AlPdRh2 (P4/mmm) was studied in HISS, where its cell volume V equals 54.70 Å³, its number of atoms in the cell equals 4 and its volume per atom equals 13.68 Å³.
W3Nb (Cmmm) was studied in MACE-MPA-0 (machine-learned potential), where its cell volume V (Z = 2) equals 132.2 Å³.
Within PET-MAD-S 1.6 (machine-learned potential), LuInGa (P-6m2) is found to have a cell volume V of 63.97 Å³ and a number of atoms in the cell of 3.
Within r2SCAN, CoZn2Nb (P4/mmm) is found to have a cell volume V (4 atoms) of 55.36 Å³ and a volume per atom of 13.84 Å³.
Within PET-MAD-S 1.6 (machine-learned potential), Mo2WTa2 (C2/m) is found to have a cell volume V of 165.9 Å³, a number of formula units Z of 2 and a volume per atom of 16.59 Å³.
Within PET-OMAD-S (machine-learned potential), BSi2As (I-42d) is found to have a cell volume V of 257.3 Å³ and a number of formula units Z of 4.
Within r2SCAN, Co2TaGa (Fm-3m) is found to have a cell volume V of 206.2 Å³, a number of formula units Z of 4 and a volume per atom of 12.89 Å³.
Within PET-OMat-S+D3(BJ) (machine-learned potential), Mg4Pb2I11Br (Pm) is found to have a cell volume V (18 atoms) of 634.6 Å³.
Within r2SCAN, VBaO3 (R-3m) is found to have a cell volume V (hexagonal axes, 45 atoms) of 594.5 Å³ and a volume per atom of 13.21 Å³.
Within r2SCAN, Zr5Si3C (P6_3/mcm) is found to have a cell volume V of 311.6 Å³, a number of atoms in the cell of 18 and a volume per atom of 17.31 Å³.
MgCaF4 (P4/mmm) was studied in PET-OMAD-S (machine-learned potential), where its cell volume V equals 69.78 Å³ and its number of atoms in the cell equals 6.
Within r2SCAN+rVV10, MgHg7SSe7 (P3m1) is found to have a cell volume V of 451.5 Å³ and a number of atoms in the cell of 16.
Cs4RbK3I8 (R-3m) was studied in r2SCAN+rVV10, where its cell volume V (hexagonal axes) equals 2406 Å³, its number of formula units Z equals 3 and its volume per atom equals 50.13 Å³.
Rb2SiSb2 (Ibam) was studied in r2SCAN+rVV10, where its cell volume V (20 atoms) equals 768.6 Å³.
zinc-blende CdTe (F-43m) was studied in r2SCAN, where its cell volume V equals 279.6 Å³ and its number of atoms in the cell equals 8.
Ge9Si2C5 (Pm) was studied in optB88-vdW, where its cell volume V equals 284.7 Å³ and its number of atoms in the cell equals 16.
Within vdW-DF3-opt2, BiB4N4 (R-3m) is found to have a cell volume V (hexagonal axes) of 754.9 Å³ and a number of formula units Z of 6.
InRbSb (P-3m1) was studied in r2SCAN+rVV10, where its cell volume V equals 268.6 Å³, its number of formula units Z equals 2 and its volume per atom equals 44.77 Å³.
Within r2SCAN+D3(BJ), Ca3MgCu2 (P4/mmm) is found to have a cell volume V of 145.9 Å³, a number of atoms in the cell of 6 and a volume per atom of 24.31 Å³.
Within r2SCAN, V3Al2Na3O12 (Ia-3d) is found to have a cell volume V of 1770 Å³ and a number of atoms in the cell of 160.
Within HSE06, NiHf6Ge2 (P-62m) is found to have a cell volume V (9 atoms) of 171.8 Å³ and a volume per atom of 19.09 Å³.
Within r2SCAN, Ba6Gd2W3O18 (R-3) is found to have a cell volume V (hexagonal axes, 87 atoms) of 1310 Å³ and a volume per atom of 15.06 Å³.
Within PBE, Zr3NbN4 (Pm-3m) is found to have a cell volume V of 94.30 Å³, a number of formula units Z of 1 and a volume per atom of 11.79 Å³.
Cd2BeTe3 (P3m1) was studied in SevenNet-0+D3(BJ) (machine-learned potential), where its cell volume V (12 atoms) equals 357.8 Å³.
Zn5Se2Te3 (Imm2) was studied in PBEsol, where its cell volume V equals 509.4 Å³ and its number of atoms in the cell equals 20.
TiO2 (P6222) was studied in r2SCAN, where its cell volume V equals 177.2 Å³ and its number of atoms in the cell equals 9.
Within r2SCAN+rVV10, MnH2Se2 (C2/m) is found to have a cell volume V of 186.5 Å³, a number of formula units Z of 2 and a volume per atom of 18.65 Å³.
Within rev-vdW-DF2, TiOI2 (R3m) is found to have a cell volume V (hexagonal axes) of 263.2 Å³ and a number of atoms in the cell of 12.
Al4FeY2Ge2 (I4/mmm) was studied in PBEsol, where its cell volume V (Z = 2) equals 326.1 Å³.
Within PBEsol, V8Pt (I4/mmm) is found to have a cell volume V of 235.9 Å³ and a number of formula units Z of 2.
W2BiSmO9 (Pnma) was studied in revPBE, where its cell volume V (Z = 4) equals 782.6 Å³ and its volume per atom equals 15.05 Å³.
Within SevenNet-l3i5 (machine-learned potential), fcc aluminium is found to have a cell volume V (4 atoms) of 65.87 Å³.